DFT results

With r2SCAN+D4, we obtain for zavaritskite (BiOF) a conventional cell volume of 86.22 Å³ and a number of formula units Z of 2.